| Crystal | Symmetry | Theory | Result |
|---|---|---|---|
| Pr3EuAl4O12 | C2 | r2SCAN meta-GGA | effective mass of holes at an angle of 6° to [10−1] 3.4 mₑ; m*_h,b 4.2 mₑ; effective mass of holes at an angle of 6° to [101] 9.2 mₑ |
| Cu2SnGeAs4 | I-4 | r2SCAN meta-GGA | CIE L* 62; redness (a*) 2; CIE b* -4; chroma C* 4 |